Computed values

Ta2O5 [#63]
functional: r2SCAN
electron density of states mass: 1.7 m_e
effective density of conduction states at 300 K: 5.4e+19 per cm³
distance to the next conduction band: 0.12 eV
hole mass: 1.8 m_e
hole density of states mass: 2.8 m_e
effective density of valence states at 300 K: 1.2e+20 per cm³

MnBr2·4H2O [#14]
functional: r2SCAN+U+rVV10
electrons per atom (filled shells, Mn 3d): 5.2
band centre from the valence band top (filled shells, Mn 3d): -2.20 eV
electrons per atom (filled shells, O 2p): 5.0
band centre from the valence band top (filled shells, O 2p): -5.30 eV
electrons per atom (filled shells, H 1s): 0.4
band centre from the valence band top (filled shells, H 1s): -7.95 eV